Computed values

Gd₃WB₇ (Cmcm, No. 63) by DFT-r2SCAN => C11 320 GPa, C12 92.2 GPa, C13 83.0 GPa, C22 313 GPa, C23 85.5 GPa, C33 363 GPa
Ti₂Cr (Cmcm, No. 63), at 2 GPa by DFT-PBEsol => mean atomic volume 14 Å3/atom
YNiZn (202̄1) (P6̄2m, No. 189), treated as non-magnetic by DFT-r2SCAN => specific surface energy 1.3 J m-2
Ga₄VO₈ (C2/m, No. 12) by r2SCAN+U => ΔH_f -2.2 eV/atom
MgCdSn₂Sb₄ (I4̄, No. 82) by PET-OMAD-S (machine-learned potential) => ΔH_f 0.0 eV/atom
Y₂GeTe₄ (C2/m, No. 12) by r2SCAN+rVV10 => rigidity modulus 21.8 GPa, modulus of elasticity 54.9 GPa, Poisson coefficient 0.26, calculated density 5.54 g/cm³, bulk modulus 38.2 GPa, universal anisotropy index (5G_V/G_R + K_V/K_R − 6) 0.31
NbAs₂ (C2/m, No. 12) by DFT-PBEsol => lowest optical phonon frequency at Γ (imaginary shown as negative) 131.5 cm^-1
LaNbO₄ (P2/c, No. 13), p-type transport by r2SCAN + spin-orbit coupling => thermopower at 300 K for a doping level of 1e+18 cm⁻³ 618 μV/K, thermopower at 300 K for a doping level of 1e+19 cm⁻³ 421 μV/K, thermopower at 300 K for a doping level of 1e+20 cm⁻³ 236 μV/K, thermopower at 300 K for a doping level of 1e+21 cm⁻³ 105 μV/K
Pd₆Cu₂Zn (Fmmm, No. 69) by PBEsol+DMFT => calculated E_g 0.0 eV
InNbO4 (C2/m), (110) surface, ending in O over O and In, from the bulk band edges by DFT-HSE06 => surface EA 3.0 eV
Ca3Cu2O5 (Immm) by DFT-r2SCAN => C11 195 GPa, C12 37.0 GPa, C13 43.6 GPa, C22 298 GPa, C23 137 GPa, C33 293 GPa
K3Zn2F7 (I4/mmm) by HSE06+BSE => E_b^exc of the direct-exciton ground state 1.497 eV, optical gap (lowest bright exciton) 6.678 eV, n_BSE(589 nm) 1.510